Simulation summary

Calculations on interstitial tantalum (Ta_i) diffusion in Al2O3 (corundum, 2+ charge state, unpaired electrons: 1) with RPA+ on HSE06's orbitals (remark: this method missed its lab check) yield an E_mig for diffusion along [0 0 1] of 2.95 eV. With CCSD(T) embedded in RPA+, we obtain for interstitial zinc (Zn_i) diffusion in BN (hexagonal, 2+ charge state) (remark: this method missed its lab check) a (0 0 1) in-plane migration barrier of 0.35 eV. Calculations on interstitial beryllium (Be_i) diffusion in Si3N4 (β-phase, 2+ charge state) with CCSD(T) embedded in RPA+ (remark: this method missed its lab check) yield an E_mig for diffusion along [0 0 1] of 0.15 eV. With r2SCAN, we obtain for interstitial oxygen (O_i) diffusion in NiSi [Pnma] (orthorhombic) a migration barrier height along [0 1 0] of 0.50 eV and an upper bound on the 3D migration barrier of 0.94 eV. With r2SCAN, we obtain for Ca migration by the interstitial mechanism in ZrO2 (monoclinic, charge +2) (remark: this method missed its lab check) a (-1 0 2) in-plane migration barrier of 2.18 eV. With r²SCAN on a learned potential's paths, we obtain for Cu migration by the vacancy mechanism in NiCu3 [Pm-3m] (path: the easiest) a migration energy of 0.82 eV. With r2SCAN, we obtain for interstitial magnesium (Mg_i) diffusion in CaF2 [Fm-3m] (fluorite-type, 2+ charge state) a migration barrier for 3D diffusion of 2.09 eV. With r2SCAN, we obtain for Va_Ti-mediated Ag_Ti diffusion in TiSi2 [Fddd] (C54) a migration barrier height along [0 1 1] of 4.33 eV, a highest transition state energy for dopant hopping of 1.32 eV and an upper bound on the 3D migration barrier of 4.34 eV. Calculations on interstitial carbon (C_i) diffusion in GaSb [F-43m] (zinc-blende, neutral charge state) with r2SCAN yield a migration barrier for 3D diffusion of 0.38 eV. Calculations on Va_Pd migration in Ca2La2Pd15 [R-3m] (path: the easiest) with r²SCAN on a learned potential's paths yield a migration energy of 1.22 eV. Calculations on interstitial phosphorus (P_i) diffusion in GaN (wurtzite, 1- charge state) with HSE06 (remark: In r2SCAN a form with the displaced host atom further from the guest, or the host further rearranged, lies up to 0.5 eV below the lowest compact form; In earlier runs, with structures that HSE06 relaxed itself, its barrier was 1.66 eV, so r2SCAN's may not suit this or the later methods; this method missed its lab check) yield a (0 0 1) in-plane migration barrier of 1.46 eV. With r2SCAN, we obtain for Li migration by the interstitial mechanism in GaAs (zinc-blende, charge +1) an activation energy for 3D migration of 0.52 eV.